{"compound": "Li3Mg2SbTe2", "space_group": "I-4m2", "method": "DFT-r2SCAN", "magnetic moment [μB per formula unit]": 0.00}
{"compound": "rhombohedral Na₃TcO₅", "space_group": "#166", "method": "DFT-r2SCAN", "magnetic moment [μB per formula unit]": 0.00}